DFT results

Crystal & Symmetry & Functional & Result \\
\hline
AgC$_4$O$_2$Br$_2$ & P2$_1$/c, #14 & r²SCAN+rVV10 & average atomic basin volume of silver from Bader analysis 20.3 Å³; average atomic basin volume of carbon from Bader analysis 8.4 Å³; average atomic basin volume of oxygen from Bader analysis 15.0 Å³; average atomic basin volume of bromine from Bader analysis 31.3 Å³ \\
Au6GaGe2 & C2/m & r2SCAN meta-GGA & average atomic basin volume of gold from Bader analysis 21.7 Å³; average atomic basin volume of gallium from Bader analysis 13.3 Å³; average atomic basin volume of germanium from Bader analysis 17.0 Å³ \\
Ca6Cu2N & P21/c & r2SCAN meta-GGA & average atomic basin volume of calcium from Bader analysis 18.3 Å³; average atomic basin volume of copper from Bader analysis 56.0 Å³; average atomic basin volume of nitrogen from Bader analysis 21.0 Å³ \\
Sc$_5$CN$_4$ & I4/m, #87 & r2SCAN meta-GGA & average atomic basin volume of scandium from Bader analysis 8.8 Å³; average atomic basin volume of carbon from Bader analysis 15.7 Å³; average atomic basin volume of nitrogen from Bader analysis 14.2 Å³ \\